Zr₂NbS₆ in C2/m / r²SCAN+rVV10 / Zr 4d PDOS at E_F (states/eV/Zr atom) 0.35 / Nb 4d PDOS at E_F (states/eV/Nb atom) 1.33 / S 3p PDOS at E_F (states/eV/S atom) 0.12
Sc3AuZn8 in R3m / r²SCAN / Sc 3d PDOS at E_F (states/eV/Sc atom) 1.10 / Au 5d PDOS at E_F (states/eV/Au atom) 0.055 / Zn 3d PDOS at E_F (states/eV/Zn atom) 0.012
LaSnGe₂ in P4/mmm / r²SCAN / La 5d PDOS at E_F (states/eV/La atom) 0.34 / La 4f PDOS at E_F (states/eV/La atom) 0.20 / Sn 5s PDOS at E_F (states/eV/Sn atom) 0.071 / Sn 5p PDOS at E_F (states/eV/Sn atom) 0.39 / Ge 4s PDOS at E_F (states/eV/Ge atom) 0.065 / Ge 4p PDOS at E_F (states/eV/Ge atom) 0.50
RhPt₂Cu in Cmmm / r²SCAN / Rh 4d PDOS at E_F (states/eV/Rh atom) 1.23 / Pt 5d PDOS at E_F (states/eV/Pt atom) 0.70 / Cu 3d PDOS at E_F (states/eV/Cu atom) 0.32
CaPt₄Sn in F4̄3m / r²SCAN / Ca 3d PDOS at E_F (states/eV/Ca atom) 0.16 / Pt 5d PDOS at E_F (states/eV/Pt atom) 0.51 / Sn 5s PDOS at E_F (states/eV/Sn atom) 0.025 / Sn 5p PDOS at E_F (states/eV/Sn atom) 0.72
Cu5AuGa2 in I4/mmm / r²SCAN / Cu 3d PDOS at E_F (states/eV/Cu atom) 0.099 / Au 5d PDOS at E_F (states/eV/Au atom) 0.11 / Ga 4s PDOS at E_F (states/eV/Ga atom) 0.077 / Ga 4p PDOS at E_F (states/eV/Ga atom) 0.49
CoPd₃In₂Se₆ in P3̄m1 / r²SCAN / Co 3d PDOS at E_F (states/eV/Co atom) 0.43 / Pd 4d PDOS at E_F (states/eV/Pd atom) 0.11 / In 5s PDOS at E_F (states/eV/In atom) 0.26 / In 5p PDOS at E_F (states/eV/In atom) 0.095 / Se 4p PDOS at E_F (states/eV/Se atom) 0.13
Cs2Bi3 in Fmmm / r²SCAN+rVV10 / Bi 6s PDOS at E_F (states/eV/Bi atom) 0.00 / Bi 6p PDOS at E_F (states/eV/Bi atom) 0.076
V₆MnFe₅ in Immm / r²SCAN / V 3d PDOS at E_F (states/eV/V atom) 0.68 / Mn 3d PDOS at E_F (states/eV/Mn atom) 0.29 / Fe 3d PDOS at E_F (states/eV/Fe atom) 0.44
Cr₂Ni₉Ir in P1̄ / r²SCAN / Cr 3d PDOS at E_F (states/eV/Cr atom) 1.12 / Ni 3d PDOS at E_F (states/eV/Ni atom) 1.11 / Ir 5d PDOS at E_F (states/eV/Ir atom) 0.94
SrCaPd₂Sn₄ in Amm2 / r²SCAN / Sr 4d PDOS at E_F (states/eV/Sr atom) 0.31 / Ca 3d PDOS at E_F (states/eV/Ca atom) 0.26 / Pd 4d PDOS at E_F (states/eV/Pd atom) 0.15 / Sn 5s PDOS at E_F (states/eV/Sn atom) 0.062 / Sn 5p PDOS at E_F (states/eV/Sn atom) 0.31
RbEu₄F₁₀ in I4/mmm / r²SCAN / Eu 5d PDOS at E_F (states/eV/Eu atom) 0.013 / Eu 4f PDOS at E_F (states/eV/Eu atom) 3.93 / F 2p PDOS at E_F (states/eV/F atom) 0.028